Compound; Symmetry; Case; Functional; Remark; Result
α-quartz silicon(IV) oxide; P3221; F-P pair (F(O)–P(Si)); HSE06; -; E_bind (Fermi level in the middle of the gap, > 0 is attractive) 0.48 eV
B4 zinc monoxide; -; N-Li pair (N(O)–Li(i)); HSE06; -; "E_bind ((N(O)–Li(i))^1+ from N(O)^0 + Li(i)^1+, > 0 is attractive) 0.11 eV; E_bind ((N(O)–Li(i))^0 from N(O)^1- + Li(i)^1+, > 0 is attractive) 0.70 eV"
alpha-quartz germanium(IV) oxide; P3121; vacancy-H pair (Va(O)–H(i)); r2SCAN; the host may rearrange around H_i(-1); E_bind ((Va(O)–H(i))^1- from Va(O)^0 + H(i)^1-, > 0 is attractive) 0.50 eV
diamond cubic Si; Fd-3m; N on Si's site next to Sn on Si's site; r2SCAN; -; "E_bind ((N(Si)–Sn(Si))^1+ from N(Si)^1+ + Sn(Si)^0, > 0 is attractive) 0.66 eV; E_bind ((N(Si)–Sn(Si))^0 from N(Si)^0 + Sn(Si)^0, > 0 is attractive) 0.41 eV; E_bind ((N(Si)–Sn(Si))^1- from N(Si)^1- + Sn(Si)^0, > 0 is attractive) 0.37 eV"
zinc-blende carborundum; -; Al-C pair (Al(Si)–C(Si)); HSE06; -; "E_bind (Fermi level in the middle of the gap, > 0 is attractive) -0.01 eV; E_bind (Fermi level at the conduction band minimum, > 0 is attractive) -0.01 eV"
indium gallium zinc oxide (InGaZnO4); P2/m; Sn-vacancy pair (Sn(Ga)–Va(Zn)), ordered alloy; HSE06; the host may rearrange around v_Zn(0); E_bind (neutral defects, > 0 is attractive) 2.50 eV
ordered Hf0.5Zr0.5O2; Pc; F-Mg pair (F(O)–Mg(Hf)), ordered alloy; PBE0; "the host may rearrange around F_O–Mg_Hf(+1); the host may rearrange around Mg_Hf(0)"; E_bind ((F(O)–Mg(Hf))^1+ from F(O)^1+ + Mg(Hf)^0, > 0 is attractive) 1.29 eV
zinc-blende gallium monoarsenide; F-43m; Zn-Zn pair (Zn(Ga)–Zn(Ga)); HSE06; -; "E_bind ((Zn(Ga)–Zn(Ga))^1- from Zn(Ga)^1- + Zn(Ga)^1- + h⁺, > 0 is attractive) -0.05 eV; E_bind ((Zn(Ga)–Zn(Ga))^2- from Zn(Ga)^1- + Zn(Ga)^1-, > 0 is attractive) -0.30 eV"
monoclinic zirconium(IV) oxide; -; F-Mg pair (F(O)–Mg(Zr)); HSE06; -; "E_bind (Fermi level in the middle of the gap, > 0 is attractive) 0.90 eV; E_bind (Fermi level at the conduction band minimum, > 0 is attractive) 0.76 eV; E_bind (neutral defects, > 0 is attractive) 4.01 eV"
Si2N2O; Cmc21; B on Si's site next to C on N's site; HSE06; "B_Si–C_N(+2) has rearranged away from the named sites; the host may rearrange around B_Si–C_N(+2); B_Si–C_N can rearrange into a lower defect"; E_bind (Fermi level at the valence band maximum, > 0 is attractive) 2.38 eV
theta-aluminum(III) oxide; -; Hf-vacancy pair (Hf(Al)–Va(Al)); HSE06; v_Al(-3) may not be converged; "E_bind (Fermi level in the middle of the gap, > 0 is attractive) 1.65 eV; E_bind (Fermi level at the conduction band minimum, > 0 is attractive) -0.01 eV"
beta-trisilicon tetranitride; P63/m; P-Si pair (P(Si)–Si(N)); r2SCAN; "some electrons of P_Si–Si_N(-4) may be the host's own; P_Si–Si_N(-4) may not be converged; P_Si–Si_N can rearrange into a lower defect; the host may rearrange around P_Si–Si_N(-4); some electrons of P_Si(-3) may be the host's own"; E_bind ((P(Si)–Si(N))^4- from P(Si)^3- + Si(N)^1-, > 0 is attractive) 2.72 eV
α-gallium mononitride; -; Zn-Be pair (Zn(Ga)–Be(i)); r2SCAN; -; E_bind ((Zn(Ga)–Be(i))^1+ from Zn(Ga)^1- + Be(i)^2+, > 0 is attractive) 1.47 eV
baddeleyite-type hafnium(IV) oxide; -; In-Sr pair (In(Hf)–Sr(Hf)); PBE0; "the host may rearrange around In_Hf–Sr_Hf(0); the host may rearrange around Sr_Hf(+1)"; E_bind ((In(Hf)–Sr(Hf))^0 from In(Hf)^1- + Sr(Hf)^1+, > 0 is attractive) 0.80 eV
wurtzite AlN; P63mc; Hf on Al's site next to interstitial N; HSE06; -; "E_bind ((Hf(Al)–N(i))^2+ from Hf(Al)^1+ + N(i)^1+, > 0 is attractive) -0.68 eV; E_bind ((Hf(Al)–N(i))^1+ from Hf(Al)^1+ + N(i)^0, > 0 is attractive) 0.78 eV; E_bind ((Hf(Al)–N(i))^0 from Hf(Al)^1+ + N(i)^1-, > 0 is attractive) 1.63 eV; E_bind ((Hf(Al)–N(i))^2- from Hf(Al)^1+ + N(i)^3-, > 0 is attractive) 2.95 eV"
carbon (C); Fd-3m; C-H pair (C(i)–H(i)); HSE06; -; "E_bind ((C(i)–H(i))^1+ from C(i)^0 + H(i)^1+, > 0 is attractive) 3.55 eV; E_bind ((C(i)–H(i))^0 from C(i)^0 + H(i)^0, > 0 is attractive) 4.00 eV; E_bind ((C(i)–H(i))^1- from C(i)^0 + H(i)^1-, > 0 is attractive) 3.69 eV"